DFT results

HSE06 run on Au₅Rh₃Ta₄ in Cm finished: unit-cell volume (24 atoms) = 393.0 Å³
r2SCAN run on GdMg11GaSi11O36 in Pm finished: unit cell volume (60 atoms) = 505.2 Å³
r2SCAN run on In₄Sr₃ in Immm finished: unit cell volume (14 atoms) = 468.6 Å³, volume per atom = 33.47 Å³
PBEsol run on LaRh2SbAs in P4/nmm finished: conventional cell volume = 198.0 Å³, number of atoms in the cell = 10
r2SCAN run on In₅As₃SO₂ in Pmm2 finished: cell volume V = 289.0 Å³, number of formula units Z = 1
PBEsol run on Fe3CoNi2 in P3m1 finished: cell volume = 63.27 Å³, number of formula units Z = 1
r2SCAN run on Al₂PBi in I4̄2d finished: unit-cell volume = 408.0 Å³, number of atoms in the cell = 16
r2SCAN run on AlIrO₄ in I4₁md finished: volume of the conventional unit cell (Z = 4) = 233.4 Å³, volume per atom = 9.726 Å³
r2SCAN run on Zn₃Pt₂Ca in Cmcm finished: unit cell volume = 432.2 Å³, number of atoms in the cell = 24
rev-vdW-DF2 run on ScSeCl in P3m1 finished: conventional cell volume (Z = 1) = 74.01 Å³
PET-MAD-S 1.6+D3(BJ) (machine-learned potential) run on PbRb₄Cl₆ in R3̄c finished: cell volume (hexagonal axes, 66 atoms) = 2177 Å³, volume per atom = 32.98 Å³
r2SCAN run on Al₂Ca₂SiO₇ in P2₁ finished: volume of the conventional unit cell (Z = 2) = 297.8 Å³
HSE06+D3 run on HgGaSbTe in R3m finished: conventional cell volume (hexagonal axes, 12 atoms) = 363.6 Å³
r2SCAN run on AlRhMg in P6̄2m finished: unit cell volume = 145.1 Å³, number of atoms in the cell = 9
PBEsol run on AlB2-type ZrB₂ finished: unit cell volume (Z = 1) = 30.23 Å³, volume per atom = 10.08 Å³
HSEsol run on MgTl₆Cl₈ in Fm3̄m finished: unit cell volume (Z = 4) = 1972 Å³, volume per atom = 32.87 Å³